Calculated properties

## Y$_{2}$PdPtAl$_{4}$ (Amm2)
r²SCAN results
unit cell volume: 304.5 Å³
number of formula units Z: 2

## CaAg2Si2 (I4/mmm)
r²SCAN results
unit cell volume (10 atoms): 190.4 Å³

## V$_{5}$Re$_{5}$O$_{24}$ (C2)
HSE results
unit cell volume: 1112 Å³
number of formula units Z: 2
volume per atom: 16.36 Å³

## SrRu$_{2}$SiP (I4mm)
HSE results
cell volume V: 177.7 Å³
number of atoms in the cell: 10
volume per atom: 17.77 Å³

## Tl$_{2}$Pb$_{2}$NpO$_{6}$ (C2/m)
r2SCAN+U results
cell volume: 445.5 Å³
number of formula units Z: 2

## Hf$_{2}$NbV$_{5}$S$_{12}$ (P1)
MACE-MPA-0 (machine-learned potential) results
cell volume (Z = 1): 393.3 Å³

## Mg3TeSe2 (Immm)
r²SCAN results
unit-cell volume: 268.4 Å³
number of formula units Z: 2

## NaW3O9 (Pmmm)
r2SCAN+rVV10 results
unit cell volume (13 atoms): 173.8 Å³

## Zr2Nb2SnGe (Cmcm)
GGA-PBEsol results
conventional cell volume: 466.4 Å³
number of formula units Z: 4
volume per atom: 19.43 Å³

## CsAuO2 (Cmcm)
HSE results
cell volume: 398.7 Å³
number of formula units Z: 4

## In$_{3}$Sc$_{2}$P$_{5}$ (R$\bar{3}$m)
MACE-MPA-0 (machine-learned potential) results
unit cell volume (hexagonal axes, 30 atoms): 608.3 Å³

## TiMo$_{3}$Se$_{6}$Te$_{2}$ (Cm)
r2SCAN+D3(BJ) results
cell volume V: 530.4 Å³
number of atoms in the cell: 24

## HfCr2N (P4/nmm)
OFR2 results
cell volume: 92.84 Å³
number of atoms in the cell: 8
volume per atom: 11.61 Å³

## FeZnTi$_{2}$O$_{6}$ (R3)
GGA-PBEsol results
unit-cell volume (hexagonal axes, Z = 3): 306.4 Å³

## Li$_{3}$Al$_{2}$ (R$\bar{3}$m)
GGA-PBE results
cell volume (hexagonal axes): 243.6 Å³
number of atoms in the cell: 15

## CaZnAuAl (Cmc21)
r²SCAN results
conventional cell volume (Z = 4): 315.6 Å³
volume per atom: 19.73 Å³